{"formula": "Na₃Pu₂TaN₆", "sg": "C2/m, monoclinic", "xc": "r²SCAN", "magnetic moment [μB/formula unit]": 6.0}
{"formula": "Co₄PdCu", "sg": "P6̄, hexagonal", "xc": "optB88-vdW", "remark": "another spin order may be lower", "magnetic moment [μB/formula unit]": 6.82}
{"formula": "V3Ni10Zn", "sg": "C2/m", "xc": "r²SCAN", "magnetic moment [μB/formula unit]": 0.00}
{"formula": "Nowotny–Juza LiCdP", "xc": "r²SCAN", "magnetic moment [μB/formula unit]": 0.00}
{"formula": "Ba₂PbSb₂O₈", "sg": "R3̄m, rhombohedral", "xc": "r²SCAN", "magnetic moment [μB/formula unit]": 0.00}
{"formula": "NbTc₂Al", "sg": "Fm3̄m, cubic", "xc": "r²SCAN", "magnetic moment [μB/formula unit]": 0.00}
{"formula": "Cd₃MnTe₄", "sg": "Pmm2, orthorhombic", "xc": "r²SCAN+rVV10", "magnetic moment [μB/formula unit]": 0.00}
{"formula": "Y₄MgO₆", "sg": "Cmcm, orthorhombic", "xc": "r²SCAN", "magnetic moment [μB/formula unit]": 0.00}